Computed values

Compound	Space group	Case	Functional	Remark	Result	observed
cubic perovskite SrSiO3	-	-0.8% strain applied along the [110] axis	DFT (r2SCAN)	-	density 5.560 g/cm³; mean distance to the nearest neighbour 1.975 Å; shortest distance from Sr to its first shell of neighbours 2.569 Å; longest distance from Sr to its first shell of neighbours 2.589 Å; mean transverse strain 0.162 %	unstrained SrSiO3 (monoclinic, C2/c): density = 3.65 g/cm³
orthorhombic Mn5B6	Cmmm	-	DFT (r2SCAN)	-	density 6.24 g/cm³; energy above competing phases 17 meV/atom; cohesive energy 5.26 eV/atom; states at Fermi level 0.29 per eV per atom	-
cubic MnLa	Pm-3m	-	DFT (r2SCAN)	-	density 5.85 g/cm³; energy above competing phases 74 meV/atom; cohesive energy 3.52 eV/atom; states at Fermi level 0.81 per eV per atom	-
Ba3FeWN5	P-1	-	DFT (r2SCAN)	-	density 5.89 g/cm³; energy above competing phases 12 meV/atom; cohesive energy 5.20 eV/atom	-
monoclinic ZrHfPbCaO6	Cm	-	hybrid DFT (HSE06)	-	density 7.556 g/cm³; mean distance to the nearest neighbour 2.157 Å; lattice constant a 9.912 Å; lattice constant b 5.798 Å; lattice constant c 5.756 Å; β of the conventional cell 125.5 °	-
Fe2SeS2	P1	-	r2SCAN+rVV10	-	density 5.44 g/cm³; energy above competing phases 187 meV/atom; cohesive energy 4.06 eV/atom	-
hexagonal Cr3KS3	P6_3/m	-	DFT (r2SCAN)	-	density 3.33 g/cm³; energy above competing phases 9 meV/atom; cohesive energy 3.86 eV/atom	-
orthorhombic Sn2Pt6Cs3Ge4	Fmmm	-	DFT (r2SCAN)	-	density 8.32 g/cm³; energy above competing phases -7 meV/atom; cohesive energy 4.41 eV/atom; states at Fermi level 0.24 per eV per atom	-
non-crystalline silicon calcium oxynitride (Ca/(Si+Ca) = 0.38, N/(N+O) = 0.43)	-	-	r2SCAN+rVV10	a learned potential made the glass	density 2.903 g/cm³; Young's modulus 111.891 GPa; mean coordination of the cations 4.802; mean bond length 2.054 Å; formation energy -2.317 eV/atom	-
triclinic SbClBr2	P1	-	r2SCAN+D3(BJ)	-	density 3.786 g/cm³; mean distance to the nearest neighbour 2.496 Å; lattice constant a 6.379 Å; lattice constant b 7.148 Å; lattice constant c 7.452 Å; mean distance from the Sb site to its 6 nearest neighbours 2.883 Å	-
Sc2TiO5	Cm	-	DFT (r2SCAN)	-	density 3.55 g/cm³; cohesive energy 6.93 eV/atom	-
amorphous Si19As7Se48.1Te25.9	-	-	a learned potential	-	density 4.012 g/cm³; number density 29.602 atoms/nm³; mean coordination 2.474	-
triclinic Ti2BaNa4Si10B2O30	P-1	-	r2SCAN+rVV10	-	density 3.15 g/cm³; energy above competing phases -6 meV/atom; cohesive energy 6.33 eV/atom	Ti2BaNa4Si10B2O30 (leucosphenite, monoclinic, C2/m): density = 3.07 g/cm³
cubic Cu3TaLi4P4	P-43m	-	r2SCAN+rVV10	-	density 4.75 g/cm³; energy above competing phases -12 meV/atom; cohesive energy 4.09 eV/atom	-
tetragonal Nb2TaO6	P4_2/mnm	-	DFT (r2SCAN)	-	density 7.19 g/cm³; energy above competing phases 37 meV/atom; cohesive energy 7.02 eV/atom; states at Fermi level 0.24 per eV per atom	-
tetragonal BaSbF5	P4/nmm	-	r2SCAN+rVV10	-	density 5.21 g/cm³; energy above competing phases 25 meV/atom; cohesive energy 4.64 eV/atom	-